Computed values

crystal, symmetry, functional, mean distance between the zinc site and the 8 closest atoms [Å]
Mn4Pd8MgZnBi2, C2/m, DFT (PBEsol), 2.635